With r²SCAN, we obtain for Cs2PbGe2Te4 (C2/m) a cell volume V (18 atoms) of 683.4 Å³.
Calculations on ordered Ba0.5Sr0.5Al (No. 63) with GGA-PBEsol yield a cell volume V (16 atoms) of 611.1 Å³.